Simulation summary

When Ca2AcSbO6 in Pc, no. 7 is calculated with r²SCAN, the Vzz(Ac) is -27.7 ×10²¹ V/m², the asymmetry parameter of the electric field gradient at Ac is 0.08, the Vzz(Sb) is -1.77 ×10²¹ V/m², the asymmetry parameter of the electric field gradient at Sb is 0.77, the Sb quadrupolar coupling constant CQ (absolute value) is 23.2 MHz and the highest ν_NQR(Sb) is 6.39 MHz.
We ran r2SCAN+rVV10 on C7H7N3O2S in P-1, no. 2 and found that its Vzz(S) is 20.9 ×10²¹ V/m², its asymmetry parameter of the electric field gradient at S is 0.51, its S quadrupolar coupling constant CQ (absolute value) is 35.0 MHz and its highest ν_NQR(S) is 18.2 MHz.
We ran r2SCAN+U on Tl2NiRh3F12 in R-3m, no. 166 and found that its Vzz(Rh) is 4.80 ×10²¹ V/m² and its asymmetry parameter of the electric field gradient at Rh is 0.02.
We ran r2SCAN+rVV10 on BaLaCuTe3 in P21/m, no. 11 and found that its Vzz(Ba) is 2.11 ×10²¹ V/m², its asymmetry parameter of the electric field gradient at Ba is 0.82, its Ba quadrupolar coupling constant CQ (absolute value) is 12.1 MHz, its highest ν_NQR(Ba) is 6.67 MHz, its Vzz(La) is -1.72 ×10²¹ V/m² and its asymmetry parameter of the electric field gradient at La is 0.32.
We ran r²SCAN on V3PtN in C2/m, no. 12 and found that its Vzz(N) is -0.13 ×10²¹ V/m², its asymmetry parameter of the electric field gradient at N is 0.54, its N quadrupolar coupling constant CQ (absolute value) is 0.063 MHz and its highest ν_NQR(N) is 0.056 MHz.
We ran r²SCAN on NiPtZn2 in I4/mmm, no. 139 and found that its Vzz(Ni) is 2.69 ×10²¹ V/m², its asymmetry parameter of the electric field gradient at Ni is 0.00, its Ni quadrupolar coupling constant CQ (absolute value) is 10.5 MHz, its highest ν_NQR(Ni) is 5.27 MHz, its Vzz(Zn) is -2.15 ×10²¹ V/m² and its asymmetry parameter of the electric field gradient at Zn is 0.00.
When Hf6IrSe2 in P-62m, no. 189 is calculated with r²SCAN, the Vzz(Se) is -6.31 ×10²¹ V/m² and the asymmetry parameter of the electric field gradient at Se is 0.00.
When GdNi12B6 in R-3m, no. 166 is calculated with r²SCAN, the Vzz(Gd) is -4.83 ×10²¹ V/m², the asymmetry parameter of the electric field gradient at Gd is 0.00, the Gd quadrupolar coupling constant CQ (absolute value) is 148 MHz, the highest ν_NQR(Gd) is 74.2 MHz, the Vzz(B) is 0.59 ×10²¹ V/m² and the asymmetry parameter of the electric field gradient at B is 0.45.
When CuMgF5 in C2/c, no. 15 is calculated with r²SCAN, the Vzz(Cu) is 5.43 ×10²¹ V/m², the asymmetry parameter of the electric field gradient at Cu is 0.50, the Cu quadrupolar coupling constant CQ (absolute value) is 28.9 MHz, the highest ν_NQR(Cu) is 15.0 MHz, the Vzz(Mg) is -2.18 ×10²¹ V/m² and the asymmetry parameter of the electric field gradient at Mg is 0.03.
We ran r²SCAN on Sc3Pt2Sn3 in P-62m, no. 189 and found that its Vzz(Sc) is 3.44 ×10²¹ V/m², its asymmetry parameter of the electric field gradient at Sc is 0.60, its Sc quadrupolar coupling constant CQ (absolute value) is 18.3 MHz, its highest ν_NQR(Sc) is 3.78 MHz, its Vzz(Sn) is -10.2 ×10²¹ V/m² and its asymmetry parameter of the electric field gradient at Sn is 0.06.
We ran r²SCAN on Ta4FeB in P4/mcc and found that its Vzz(Ta) is 11.1 ×10²¹ V/m², its asymmetry parameter of the electric field gradient at Ta is 0.39, its Ta quadrupolar coupling constant CQ (absolute value) is 853 MHz, its highest ν_NQR(Ta) is 180 MHz, its Vzz(B) is 1.20 ×10²¹ V/m² and its asymmetry parameter of the electric field gradient at B is 0.00.
When LaFeIn5 in P4/mmm, no. 123 is calculated with r²SCAN, the Vzz(La) is 0.44 ×10²¹ V/m², the asymmetry parameter of the electric field gradient at La is 0.00, the La quadrupolar coupling constant CQ (absolute value) is 2.19 MHz and the highest ν_NQR(La) is 0.469 MHz.
When Cu5Zn in Amm2 is calculated with r²SCAN, the Vzz(Zn) is 1.15 ×10²¹ V/m², the asymmetry parameter of the electric field gradient at Zn is 0.21, the Zn quadrupolar coupling constant CQ (absolute value) is 3.39 MHz and the highest ν_NQR(Zn) is 1.01 MHz.
We ran r2SCAN+U on KLi2CeI6 in R3 and found that its Vzz(K) is 0.50 ×10²¹ V/m², its asymmetry parameter of the electric field gradient at K is 0.00, its K quadrupolar coupling constant CQ (absolute value) is 0.732 MHz and its highest ν_NQR(K) is 0.366 MHz.
When Ti6NbCo5 in Immm, no. 71 is calculated with r²SCAN, the Vzz(Nb) is 1.89 ×10²¹ V/m², the asymmetry parameter of the electric field gradient at Nb is 0.44, the Nb quadrupolar coupling constant CQ (absolute value) is 14.7 MHz and the highest ν_NQR(Nb) is 2.40 MHz.
We ran r²SCAN on Sr2Ag5Zn2 in P4/mmm, no. 123 and found that its Vzz(Zn) is -0.76 ×10²¹ V/m², its asymmetry parameter of the electric field gradient at Zn is 0.00, its Zn quadrupolar coupling constant CQ (absolute value) is 2.23 MHz and its highest ν_NQR(Zn) is 0.670 MHz.
We ran r²SCAN on BaRhIrAs2 in I-4m2, no. 119 and found that its Vzz(Ba) is -8.17 ×10²¹ V/m², its asymmetry parameter of the electric field gradient at Ba is 0.00, its Ba quadrupolar coupling constant CQ (absolute value) is 46.6 MHz, its highest ν_NQR(Ba) is 23.3 MHz and its asymmetry parameter of the electric field gradient at Rh is 0.00.
When Ce2CdN2Te2 in P42/nmc, no. 137 is calculated with r²SCAN, the Vzz(Cd) is -5.05 ×10²¹ V/m², the asymmetry parameter of the electric field gradient at Cd is 0.00, the Vzz(N) is 0.60 ×10²¹ V/m², the asymmetry parameter of the electric field gradient at N is 0.01, the N quadrupolar coupling constant CQ (absolute value) is 0.294 MHz and the highest ν_NQR(N) is 0.221 MHz.
When Co3Ru in I4/mmm, no. 139 is calculated with r²SCAN, the Vzz(Ru) is -0.85 ×10²¹ V/m², the asymmetry parameter of the electric field gradient at Ru is 0.00, the Ru quadrupolar coupling constant CQ (absolute value) is 9.42 MHz and the highest ν_NQR(Ru) is 2.83 MHz.
When Rh2PdAl8 in P-1 is calculated with r²SCAN, the Vzz(Rh) is -1.96 ×10²¹ V/m², the asymmetry parameter of the electric field gradient at Rh is 0.94, the Vzz(Pd) is 2.16 ×10²¹ V/m², the asymmetry parameter of the electric field gradient at Pd is 0.11, the Pd quadrupolar coupling constant CQ (absolute value) is 34.4 MHz and the highest ν_NQR(Pd) is 10.3 MHz.
When Li2Ti2NiPdGa2 in P-4m2 is calculated with r²SCAN, the Vzz(Ti) is -0.172 ×10²¹ V/m², the asymmetry parameter of the electric field gradient at Ti is 0.47, the Ti quadrupolar coupling constant CQ (absolute value) is 1.03 MHz, the highest ν_NQR(Ti) is 0.215 MHz, the Vzz(Ni) is -0.141 ×10²¹ V/m² and the asymmetry parameter of the electric field gradient at Ni is 0.00.
When Sr2LaSi6 in P6/mmm, no. 191 is calculated with r²SCAN, the Vzz(Sr) is 0.06 ×10²¹ V/m², the asymmetry parameter of the electric field gradient at Sr is 0.00, the Sr quadrupolar coupling constant CQ (absolute value) is 0.446 MHz, the highest ν_NQR(Sr) is 0.074 MHz, the Vzz(La) is -0.93 ×10²¹ V/m² and the asymmetry parameter of the electric field gradient at La is 0.00.
We ran r²SCAN on LaNbMnGe2 in I-4m2, no. 119 and found that its Vzz(Ge) is -8.84 ×10²¹ V/m², its asymmetry parameter of the electric field gradient at Ge is 0.93, its Ge quadrupolar coupling constant CQ (absolute value) is 41.9 MHz and its highest ν_NQR(Ge) is 6.47 MHz.
We ran r2SCAN+rVV10 on K3In5Se8 in P422, no. 89 and found that its Vzz(Se) is -21.6 ×10²¹ V/m² and its asymmetry parameter of the electric field gradient at Se is 0.43.
When MoBr2Cl in Pmmn, no. 59 is calculated with r2SCAN+U+rVV10, the Vzz(Mo) is -1.03 ×10²¹ V/m², the asymmetry parameter of the electric field gradient at Mo is 0.63, the Mo quadrupolar coupling constant CQ (absolute value) is 0.546 MHz, the highest ν_NQR(Mo) is 0.153 MHz, the Vzz(Cl) is -12.9 ×10²¹ V/m² and the asymmetry parameter of the electric field gradient at Cl is 0.08.
We ran r²SCAN on KLiBiF6 in P-31c, no. 163 and found that its Vzz(F) is 10.9 ×10²¹ V/m² and its asymmetry parameter of the electric field gradient at F is 0.14.
When NaYF4 in P4/mmm is calculated with r²SCAN, the Vzz(Na) is -0.21 ×10²¹ V/m², the asymmetry parameter of the electric field gradient at Na is 0.00, the Na quadrupolar coupling constant CQ (absolute value) is 0.517 MHz, the highest ν_NQR(Na) is 0.259 MHz, the Vzz(Y) is 2.27 ×10²¹ V/m² and the asymmetry parameter of the electric field gradient at Y is 0.00.
We ran r²SCAN on KZr2F8 in C2/m and found that its Vzz(K) is 0.16 ×10²¹ V/m², its asymmetry parameter of the electric field gradient at K is 0.40, its K quadrupolar coupling constant CQ (absolute value) is 0.227 MHz, its highest ν_NQR(K) is 0.117 MHz, its Vzz(Zr) is -1.95 ×10²¹ V/m² and its asymmetry parameter of the electric field gradient at Zr is 0.77.
We ran r²SCAN on EuAsO2Cl in P21/m, no. 11 and found that its Vzz(Eu) is 9.25 ×10²¹ V/m², its asymmetry parameter of the electric field gradient at Eu is 0.66, its Eu quadrupolar coupling constant CQ (absolute value) is 202 MHz, its highest ν_NQR(Eu) is 56.5 MHz, its Vzz(As) is -29.0 ×10²¹ V/m² and its asymmetry parameter of the electric field gradient at As is 0.85.
When Al2Ti5N3 in R-3m, no. 166 is calculated with r²SCAN, the Vzz(Al) is -4.03 ×10²¹ V/m², the asymmetry parameter of the electric field gradient at Al is 0.00, the Al quadrupolar coupling constant CQ (absolute value) is 14.3 MHz and the highest ν_NQR(Al) is 4.28 MHz.
We ran r²SCAN on Ca4In2Sn5 in P2/m, no. 10 and found that its Vzz(In) is 6.61 ×10²¹ V/m², its asymmetry parameter of the electric field gradient at In is 0.40, its In quadrupolar coupling constant CQ (absolute value) is 123 MHz and its highest ν_NQR(In) is 20.3 MHz.
We ran r²SCAN on CaAg2F8 in P4/mcc and found that its Vzz(F) is 21.0 ×10²¹ V/m² and its asymmetry parameter of the electric field gradient at F is 0.08.